Computed values

PET-MAD-S 1.6+D3(BJ) (machine-learned potential) predicts that bismuth selenochloride in P2_1/m has a volume of the unit cell of 178.7 Å³, a number of formula units Z of 2 and a volume per atom of 29.78 Å³.
r2SCAN+rVV10 predicts that iron(III) bromide in R-3 has a volume of the unit cell (hexagonal axes) of 649.9 Å³ and a number of formula units Z of 6.
DFT-PBEsol predicts that NiAu4 in I4/m has a volume of the unit cell of 157.3 Å³, a number of formula units Z of 2 and a volume per atom of 15.73 Å³.
DFT (r2SCAN) predicts that Mn2PtN in Pmmn has a volume of the unit cell (Z = 2) of 96.96 Å³ and a volume per atom of 12.12 Å³.
PET-OMat-S (machine-learned potential) predicts that NbRuGe2 in I-4m2 has a volume of the unit cell (8 atoms) of 126.8 Å³.
DFT-PBEsol gives PdNi2Au3Sn6 in P-3m1 a volume of the unit cell (12 atoms) of 237.5 Å³.
MACE-MPA-0 (machine-learned potential) predicts that GaAl2N3 in P3m1 has a volume of the unit cell (6 atoms) of 65.97 Å³ and a volume per atom of 10.99 Å³.
DFT (r2SCAN) predicts that CuZr2MoN4 in P1 has a volume of the unit cell (80 atoms) of 972.8 Å³ and a volume per atom of 12.16 Å³.